Calculated properties

Task: estimate the r²SCAN+rVV10 result for Cu3InTiTe4 (P2_1/m, no. 11).
Answer: formation energy relative to the convex hull 125 meV atom⁻¹, cohesion energy 3.63 eV atom⁻¹, theoretical density 6.10 g cm⁻³ and heat of formation with spin-orbit effects included -0.292 eV atom⁻¹

Q: What does r²SCAN+SOC give for holes in K2CN2 (C2/m, no. 12)?
A: The thermopower S with 1e+18 carriers/cm³ at 300 K is 753 μV K⁻¹, the thermopower S with 1e+19 carriers/cm³ at 300 K is 555 μV K⁻¹, the thermopower S with 1e+20 carriers/cm³ at 300 K is 357 μV K⁻¹ and the thermopower S with 1e+21 carriers/cm³ at 300 K is 167 μV K⁻¹.

Q: What does r²SCAN shifted to the HSE06 gap give for Rb2NpO3 (Cmc21)?
A: The RI (long-wavelength limit) is 1.81, the ion-clamped dielectric constant is 3.28, the n at 589 nm is 1.87, the birefringence Δn at long wavelengths is 0.197, the Δn(589 nm) is 0.277 and the Abbe's number is 14.

Q: What does r2SCAN give for a (20-1)-oriented Li10Lu10O19 surface (C2, no. 5)?
A: The specific surface energy is 0.99 J m-2.

Task: estimate the r²SCAN+rVV10 shifted to the HSE06 gap result for Sc2Br2Cl (C2/m, no. 12).
Answer: calculated absorption onset relative to the band gap 0.16 eV, direct absorption onset at α = 10 μm⁻¹ 1.47 eV, 589 nm absorption coefficient due to k-conserving transitions 25 per μm and ideal solar cell efficiency η (thickness L = 0.5 μm, direct absorption) 28.0 %

Q: What does r2SCAN give for glassy Zr0.32Ge0.05Te0.63O2 (remark: a learned potential made the glass)?
A: The ε(0) is 19.8.

Q: What does HSE06+BSE give for H4ZnO2F2 (C2/m, no. 12)?
A: The binding energy E_bind of the lowest momentum-direct exciton is 1.367 eV, the lowest bright exciton energy is 5.614 eV and the RI at 589 nm (incl. excitons) is 1.558.

Task: estimate the r²SCAN+SOC result for Sr3InAlO6 (R-3c, no. 167).
Answer: r2SCAN band gap with spin-orbit coupling 3.56 eV